When 211 MAX phase chromium aluminum carbide is calculated with PBEsol, the conventional cell volume (8 atoms) is 86.29 Å³.
When Zn5Pd4Co [No. 123] is calculated with r2SCAN, the unit-cell volume (10 atoms) is 135.2 Å³.
We ran HISS on CdSnSeTe [No. 99] and found that its conventional cell volume (4 atoms) is 112.4 Å³ and its volume per atom is 28.10 Å³.
We ran PET-OMAD-S (machine-learned potential) on Pb8ZnPd [No. 21] and found that its cell volume is 552.5 Å³, its number of formula units Z is 2 and its volume per atom is 27.63 Å³.
We ran r²SCAN+rVV10 on Lu2CI2 [No. 166] and found that its volume of the unit cell (hexagonal axes) is 376.6 Å³ and its number of formula units Z is 3.
We ran r2SCAN on AlAuZr2 [No. 139] and found that its cell volume V is 154.0 Å³ and its number of atoms in the cell is 8.
We ran HSE06 on Nb2LuLaO8 [No. 82] and found that its unit cell volume (24 atoms) is 312.0 Å³ and its volume per atom is 13.00 Å³.
We ran PBEsol on Ti4CO [P2/m] and found that its cell volume is 73.81 Å³ and its number of formula units Z is 1.
When AgSn2 [I4/mmm] is calculated with PBEsol, the cell volume V is 136.7 Å³, the number of atoms in the cell is 6 and the volume per atom is 22.78 Å³.
We ran r2SCAN on Hf12MgLi3N16 [No. 229] and found that its cell volume is 710.4 Å³ and its number of formula units Z is 2.
When S-Al2CuMg is calculated with PBEsol, the unit-cell volume is 259.8 Å³, the number of atoms in the cell is 16 and the volume per atom is 16.24 Å³.
When Sr2SnTiO6 [Fm-3m] is calculated with rSCAN, the cell volume (40 atoms) is 506.0 Å³ and the volume per atom is 12.65 Å³.